With DFT-r2SCAN, we obtain for Br4 Hg7 P6 (No. 14) an electron mass (along c) of 0.21 m_e, an electron mass (along b) of 1.3 m_e and an electron mass (normal to the bc plane) of 2.5 m_e.
Calculations on Hg1 P2 (No. 164) with r2SCAN+rVV10 yield an electron mass (in the ab plane) of 0.092 m_e and an electron mass (along c) of 0.35 m_e.
With DFT-r2SCAN, we obtain for MgAlCrS4 (Imma) an electron mass (along b) of 0.62 m_e, an electron mass (along a) of 0.81 m_e and an electron mass (along c) of 1.9 m_e.
Calculations on Ag1 Ga4 Te7 (No. 31) with r2SCAN+rVV10 yield an electron mass (along a) of 0.24 m_e, an electron mass (along c) of 6.1 m_e and an electron mass (along b) of 17 m_e.
With r2SCAN+rVV10, we obtain for CsScCl4 (Pbcn) an electron mass (along c) of 23 m_e and an electron mass (along a) of 31 m_e.
Calculations on In1 O6 Ta1 Ti1 (No. 163) with DFT-r2SCAN yield an electron mass (in the ab plane) of 1.1 m_e and an electron mass (along c) of 1.2 m_e.
With r2SCAN+U, we obtain for Ac2 Mn1 O6 Zn1 (No. 12) an electron mass (along b) of 0.88 m_e, an electron mass (at 4° from c) of 0.89 m_e and an electron mass (at 4° from the normal to the bc plane) of 0.91 m_e.
With DFT-r2SCAN, we obtain for Li1 O1 S1 Sc1 (No. 14) an electron mass (along c) of 1.4 m_e, an electron mass (along b) of 1.8 m_e and an electron mass (normal to the bc plane) of 5.9 m_e.
With r2SCAN+rVV10, we obtain for C26H16N8O2 (No. 2) an electron mass (at 16° from [1−10]) of 1.3 m_e, an electron mass (at 12° from [10−1]) of 3.5 m_e and an electron mass (at 15° from [111]) of 21 m_e.
With DFT-r2SCAN, we obtain for N1 S3 Tb3 (No. 62) an electron mass (along b) of 0.27 m_e, an electron mass (along c) of 0.89 m_e and an electron mass (along a) of 1.2 m_e.
With DFT-r2SCAN, we obtain for Hf1 K4 O4 (No. 2) an electron mass (at 26° from the normal to the bc plane) of 0.50 m_e, an electron mass (at 21° from the normal to the ac plane) of 0.54 m_e and an electron mass (at 4° from [101]) of 0.58 m_e.
With r2SCAN+rVV10, we obtain for Br8 Mg3 Sn1 (No. 166) an electron mass (in the ab plane) of 0.42 m_e and an electron mass (along c) of 40 m_e.
With r2SCAN+rVV10, we obtain for Ba1 Pb3 S4 (No. 65) an electron mass (along c) of 0.15 m_e, an electron mass (along a) of 0.16 m_e and an electron mass (along b) of 0.75 m_e.
With r2SCAN+rVV10, we obtain for C6H6B2O4F2 (P-1) an electron mass (at 18° from b) of 0.81 m_e, an electron mass (at 16° from the normal to the ab plane) of 1.3 m_e and an electron mass (at 9° from the normal to the bc plane) of 1.8 m_e.
With r2SCAN+rVV10, we obtain for RbLiPbCl6 (P312) an electron mass (in the ab plane) of 1.5 m_e and an electron mass (along c) of 1.6 m_e.
Calculations on Ga1 Ni1 S7 Sm3 (No. 173) with DFT-r2SCAN yield an electron mass (in the ab plane) of 6.0 m_e and an electron mass (along c) of 4.0 m_e.
With r2SCAN+rVV10, we obtain for barium thioaluminate (No. 97) an electron mass (in the ab plane) of 0.84 m_e and an electron mass (along c) of 0.51 m_e.
With r2SCAN+rVV10, we obtain for K2 Na1 Pa1 Se4 (No. 10) an electron mass (along b) of 3.4 m_e.
Calculations on Ba1 Ni2 S3 (No. 63) with DFT-r2SCAN yield an electron mass (along c) of 1.4 m_e, an electron mass (along b) of 16 m_e and an electron mass (along a) of 48 m_e.
With r2SCAN+rVV10, we obtain for Cs2AgTaS4 (Fddd) an electron mass (along a) of 1.2 m_e, an electron mass (along c) of 2.9 m_e and an electron mass (along b) of 5.0 m_e.
With r2SCAN+U, we obtain for Cr1 Fe1 O8 P2 (No. 146) an electron mass (in the ab plane) of 12 m_e and an electron mass (along c) of 4.7 m_e.
With r2SCAN+rVV10, we obtain for C14H32Br6P2Se (No. 2) an electron mass (at 17° from the normal to the ab plane) of 1.1 m_e, an electron mass (at 2° from b) of 5.3 m_e and an electron mass (at 23° from a) of 24 m_e.
Calculations on Fe1 O12 P3 Ti2 (No. 167) with r2SCAN+U yield an electron mass (in the ab plane) of 45 m_e and an electron mass (along c) of 12 m_e.
With r2SCAN+U, we obtain for F4 Mg1 Ni1 (No. 65) an electron mass (along c) of 11 m_e.